Task: estimate the r²SCAN+rVV10 shifted to the HSE06 gap result for MgHF3 (space group P21/m).
Answer: static index of refraction (electronic only) 1.35, ε∞ 1.83, RI at 589 nm 1.36, birefringence in the long-wavelength limit 0.064, birefringence at a wavelength of 589 nm 0.064 and Abbe value 130

Q: What does r²SCAN+rVV10 give for a NbSi2 (10-11)/TaN (10-11) (P-62m) junction?
A: The work of separation is 2.80 J m⁻², the shortest nearest-neighbor distance across the interface is 2.02 Å and the work function of NbSi2 minus that of TaN is 0.48 eV.

Task: estimate the r2SCAN meta-GGA result for LiMgIrH6 (space group P-43m).
Answer: occupation n_5d per Ir atom 8.2, VBM-referenced center of mass of the occupied Ir 5d partial DOS -1.65 eV, occupation n_1s per H atom 1.3 and VBM-referenced center of mass of the occupied H 1s partial DOS -2.70 eV

Task: estimate the r2SCAN meta-GGA result for neutral V_{Ga} in Zr2Ga (space group P63/mmc) (cell size N_atoms = 36).
Answer: D(E) averaged from about 0.4 eV below to about 0.4 eV above EF 0.933 states/eV per atom

Q: What does HSE06 hybrid DFT give for Tl4US4 (space group C2/m)?
A: The calculated band-gap energy is 1.98 eV.

Q: What does r2SCAN meta-GGA give for AgNbMoO6 (space group P-31c)?
A: The nearest-neighbour Mo–O distance is 1.92 Å, the nearest-neighbour Nb–O distance is 1.99 Å and the nearest-neighbour Ag–O distance is 2.42 Å.

Q: What does r2SCAN meta-GGA give for Gd3O4Cl (space group Cmcm)?
A: The n-type DOS effective mass is 0.68 m₀, the effective DOS Nc (T = 300 K) is 1.4e+19 per cm³, the energy distance to the next-lowest conduction band with the same spin orientation is 0.28 eV, the hole effective mass mh* is 3.3 m₀, the valence band DOS mass is 3.4 m₀ and the effective density of states in the valence band at 300 K is 1.5e+20 per cm³.

Task: estimate the r²SCAN+rVV10 with HSE06 band edges result for ZnGeAs2 (110) on In2Se3 (10-10).
Answer: barrier height for holes going from ZnGeAs2 to In2Se3 0.96 eV and barrier height for electrons going from In2Se3 to ZnGeAs2 0.12 eV

Task: estimate the r²SCAN+U result for Co2(TeO3)F2 (space group Pnma).
Answer: net spin moment 0.00 Bohr magnetons per atom

Task: estimate the r²SCAN+rVV10 result for Y4SbTeSe2 (space group P2/m).
Answer: imaginary part of the interband dielectric function at 3 eV 5.8 and imaginary part of the interband dielectric function at 5 eV 7.8

Task: estimate the r²SCAN+rVV10 result for KZnSb (space group P63/mmc) (remark: without LO-TO splitting).
Answer: highest-frequency Γ mode without LO–TO splitting 212 1/cm

Task: estimate the r2SCAN meta-GGA result for ordered In0.25Al0.75N (space group Cm).
Answer: dν/dP of the highest-wavenumber mode 5.0 cm-1/GPa, Grüneisen parameter of the highest-frequency mode 1.28, minimum mode Grüneisen parameter γ_min (ω ≥ 50 cm-1) -0.7 and incompressibility 189 GPa